Calculated properties

crystal & space group & functional & bulk modulus [GPa] \\
\hline
Ti4Ni2O & Fd-3m & DFT-r2SCAN & 171 \\